Calculations on CuK5Sb2 (No. 166) with r²SCAN+rVV10 shifted to the HSE06 gap yield a calculated onset above band gap of 0.50 eV, an onset of direct absorption at 10 per μm of 2.29 eV, a direct absorption at 589 nm of 1.5 per μm and an efficiency of an ideal solar cell 0.5 μm thick by direct absorption of 17.6 %.
Calculations on FrAsH (C2/m) with r²SCAN+rVV10 shifted to the HSE06 gap yield a calculated onset above band gap of 0.51 eV, an onset of direct absorption at 10 per μm of 3.15 eV, a direct absorption at 589 nm of 1.8 per μm and an efficiency of an ideal solar cell 0.5 μm thick by direct absorption of 16.4 %.
Calculations on C20H14MnO10 (P-1) with r²SCAN+rVV10 shifted to the HSE06 gap yield a calculated onset above band gap of 0.03 eV, a direct absorption at 589 nm of 0.00 per μm and an efficiency of an ideal solar cell 0.5 μm thick by direct absorption of 7.9 %.
Calculations on Co5V4As5 (No. 82) with r²SCAN shifted to the HSE06 gap yield a calculated onset above band gap of 0.28 eV, an onset of direct absorption at 10 per μm of 2.15 eV, a direct absorption at 589 nm of 7.6 per μm and an efficiency of an ideal solar cell 0.5 μm thick by direct absorption of 20.2 %.